{"formula": "Ti16B31C", "sg": "P-6m2, hexagonal", "xc": "r2SCAN", "unit cell volume [Å³]": 406.6, "number of formula units Z": 1}
{"formula": "AlPd2Sr2", "sg": "Fdd2, orthorhombic", "xc": "r2SCAN", "unit cell volume [Å³]": 986.8, "number of formula units Z": 8, "volume per atom [Å³]": 24.67}
{"formula": "Hf2Zn", "sg": "I4/mmm", "xc": "r²SCAN+rVV10", "unit cell volume [Å³]": 115.8, "number of atoms in the cell": 6}
{"formula": "SnPbAg2Cl6", "sg": "R3, rhombohedral", "xc": "PBE0", "unit cell volume (hexagonal axes, Z = 3) [Å³]": 873.0}
{"formula": "V2TaSi6", "sg": "C222, orthorhombic", "xc": "MACE-MPA-0 (machine-learned potential)", "unit cell volume [Å³]": 240.0, "number of formula units Z": 2}
{"formula": "ZrGe2", "sg": "Fddd, orthorhombic", "xc": "r2SCAN", "unit cell volume (24 atoms) [Å³]": 434.2}
{"formula": "W2CSi", "sg": "P-6m2", "xc": "SevenNet-0 (machine-learned potential)", "unit cell volume (Z = 1) [Å³]": 51.20}
{"formula": "ZnRhYSi", "sg": "Pnnm, orthorhombic", "xc": "r2SCAN", "unit cell volume (Z = 4) [Å³]": 281.9}